Computed values

Compound & Symmetry & Method & 300 K mean free path of conduction electrons [nm] \\
\hline
Sc4TiN5 & C2/m & phonons alone in PBEsol, at 300 K & 13.6 \\